DFT results

crystal & symmetry & theory & result \\
\hline
GaRuSb₃Y & P4/nmm, No. 129 & r²SCAN+rVV10 & unit cell volume 263.3 Å³; number of atoms in the cell 12 \\
BiInSe₂ & P6₃/mmc, No. 194 & r²SCAN+rVV10 & cell volume 227.4 Å³; number of formula units Z 2 \\
HgSeTe₂Zn₂ & P3m1, No. 156 & Stillinger-Weber (force field) & cell volume (6 atoms) 167.4 Å³ \\
BF₈Ta & C2/m, No. 12 & r²SCAN+rVV10 & unit cell volume (Z = 8) 1063 Å³ \\
InPbTe & R3̄m, No. 166 & LDA & conventional cell volume (hexagonal axes, Z = 6) 638.5 Å³ \\
Co₂Ge₆IrMn₃ & Cmmm, No. 65 & PBEsol & unit cell volume 349.1 Å³; number of formula units Z 2; volume per atom 14.55 Å³ \\
GaMgPd & Pnma, No. 62 & r2SCAN & volume of the conventional unit cell (12 atoms) 197.8 Å³ \\
AlAsIn₂P₂ & P3m1, No. 156 & r2SCAN & unit cell volume 148.6 Å³; number of atoms in the cell 6 \\